DFT results

Formula; Space group; Functional; Remark; Magnetic moment per formula unit [μB]
K2MoOF5; I4mm; DFT-HSE06; another spin order may be lower; 1.00
VFe2BeB4; Pmmm; DFT-PBE; -; 2.05
Co2TaTe2; Pnma; r2SCAN+rVV10; -; 0.00
Cs2TlAsCl6; Fm-3m; r2SCAN+rVV10; -; 0.00
Cs3Bi2Cu3O6; R-3m; DFT-HSE06; -; 0.00
GdMg2Tl5; P4/mmm; DFT-r2SCAN; -; 7.8
FeCN2; P6_3/mmc; mBEEF; not the ground state; 4.0
Ni7Rh2Pd; P-1; DFT-r2SCAN; -; 7.61
GdAlH6; R-3m; TASK; other calculations of this phase find no net moment; 7.00
TiRu2P3; C2/m; r2SCAN+rVV10; -; 0.00
MoReSe4; P-6m2; revPBE; -; 0.47
Cs2CdTe2; Cmc21; DFT-PBE; -; 0.00